{"formula": "P63/mmc Pt2Si3(0001) on P63/mmc CuScO2(10-10)", "xc": "r2SCAN+rVV10", "shortest distance across the interface [Å]": 1.68, "interfacial dipole [eV]": 0.891}
{"formula": "film of Cu2O(110) on InGaAs2(100) [zincblende (110)]", "xc": "r2SCAN+rVV10", "shortest distance across the interface [Å]": 2.24, "interfacial dipole [eV]": -0.41}
{"formula": "film of Cr3C2(001) on AlP(100)", "xc": "r2SCAN+rVV10", "shortest distance across the interface [Å]": 2.25, "interfacial dipole [eV]": -1.52}
{"formula": "film of hexagonal NbN(10-11) on CoF2(100), coincidence cell 3", "xc": "r2SCAN+rVV10", "shortest distance across the interface [Å]": 2.05, "interfacial dipole [eV]": -0.938}